First-principles data

Compound, Symmetry, Method, Cell volume (hexagonal axes) [Å³], Number of atoms in the cell, Volume per atom [Å³]
3R-tungsten disulfide, No. 160, rev-vdW-DF2, 161.8, 9, 17.98